{"compound": "monoclinic NiInZrSe3", "space_group": "No. 11", "method": "DFT (r2SCAN)", "Ni 3d orbital occupancy per atom": 8.8, "band center ε_3d − E_F of occupied Ni states [eV]": -1.73, "In 5s orbital occupancy per atom": 1.8, "band center ε_5s − E_F of occupied In states [eV]": -3.60, "In 5p orbital occupancy per atom": 1.0, "Zr 4d orbital occupancy per atom": 2.8}